At the r2SCAN+rVV10 level, rhombohedral GaY5Te4 (R-3m) shows an elastic shear modulus of 29 GPa and an E-modulus of 76 GPa.